Calculated properties

r²SCAN run on Sc₄BBrCl₄ [C2/m, monoclinic] finished: energy above the ground-state hull = 0.0 meV/atom, cohesion energy = 4.72 eV per atom, total density of states (TDOS) at EF = 0.41 per eV per atom, bare Sommerfeld coefficient = 9.7 mJ/(mol K²), density = 3.19 g/cm^3
r²SCAN run on Bi₄Ta₃O₁₄ [C2/c, monoclinic] finished: energy above the ground-state hull = 69 meV/atom, cohesion energy = 5.63 eV per atom, total density of states (TDOS) at EF = 0.25 per eV per atom, bare Sommerfeld coefficient = 12.6 mJ/(mol K²), density = 9.04 g/cm^3, energy of formation including the spin-orbit interaction = -2.072 eV per atom
r²SCAN run on Sc₃As₂S [Immm, orthorhombic] finished: energy above the ground-state hull = 0.0 meV/atom, cohesion energy = 5.26 eV per atom, total density of states (TDOS) at EF = 0.28 per eV per atom, bare Sommerfeld coefficient = 3.96 mJ/(mol K²), density = 4.47 g/cm^3
r²SCAN run on Zn₅Ga₄ [I4/mmm, tetragonal] finished: energy above the ground-state hull = 113 meV/atom, cohesion energy = 1.97 eV per atom, total density of states (TDOS) at EF = 0.35 per eV per atom, bare Sommerfeld coefficient = 7.47 mJ/(mol K²), density = 6.81 g/cm^3
r²SCAN run on Y₂TiSi₂ [P4/mbm, tetragonal] finished: energy above the ground-state hull = 51 meV/atom, cohesion energy = 5.21 eV per atom, total density of states (TDOS) at EF = 0.44 per eV per atom, bare Sommerfeld coefficient = 5.15 mJ/(mol K²), density = 4.40 g/cm^3
r²SCAN run on Ag₃In₂ [P3̄m1, trigonal] finished: energy above the ground-state hull = 24 meV/atom, cohesion energy = 2.72 eV per atom, total density of states (TDOS) at EF = 0.25 per eV per atom, bare Sommerfeld coefficient = 2.90 mJ/(mol K²), density = 8.71 g/cm^3
r²SCAN run on BaNi₆Ga₄ [P6̄m2, hexagonal] finished: energy above the ground-state hull = 140 meV/atom, cohesion energy = 3.99 eV per atom, total density of states (TDOS) at EF = 0.56 per eV per atom, bare Sommerfeld coefficient = 14.4 mJ/(mol K²), density = 7.97 g/cm^3
r²SCAN run on BaMg₄Sn₈ [I4/mmm, tetragonal] finished: energy above the ground-state hull = 170 meV/atom, cohesion energy = 2.81 eV per atom, total density of states (TDOS) at EF = 0.49 per eV per atom, bare Sommerfeld coefficient = 14.8 mJ/(mol K²), density = 5.66 g/cm^3, energy of formation including the spin-orbit interaction = -0.114 eV per atom
r²SCAN run on β-MoB₂ finished: energy above the ground-state hull = 0.0 meV/atom, cohesion energy = 6.45 eV per atom, total density of states (TDOS) at EF = 0.30 per eV per atom, bare Sommerfeld coefficient = 2.16 mJ/(mol K²), density = 7.14 g/cm^3 [expt.: density = 7.12 g/cm³ (rhomb); MoB2 (phase not stated): cohesive energy = 446.1 kcal/mol (derived from the formation enthalpy), Sommerfeld coefficient = 3.39 mJ/(mol K²)]
r²SCAN run on Rh4IrPt4 [I4/mmm] finished: energy above the ground-state hull = 42 meV/atom, cohesion energy = 5.73 eV per atom, total density of states (TDOS) at EF = 1.58 per eV per atom, bare Sommerfeld coefficient = 33.48 mJ/(mol K²), density = 17.67 g/cm^3, energy of formation including the spin-orbit interaction = 0.002 eV per atom
r²SCAN run on Hf₂PdGa [P4/mmm, tetragonal] finished: energy above the ground-state hull = 127 meV/atom, cohesion energy = 5.43 eV per atom, total density of states (TDOS) at EF = 0.62 per eV per atom, bare Sommerfeld coefficient = 5.88 mJ/(mol K²), density = 12.38 g/cm^3, energy of formation including the spin-orbit interaction = -0.517 eV per atom
r²SCAN run on La2Ni3PdSb4 [P-4m2] finished: energy above the ground-state hull = 11 meV/atom, cohesion energy = 4.41 eV per atom, total density of states (TDOS) at EF = 0.39 per eV per atom, bare Sommerfeld coefficient = 9.1 mJ/(mol K²), density = 8.33 g/cm^3, energy of formation including the spin-orbit interaction = -0.796 eV per atom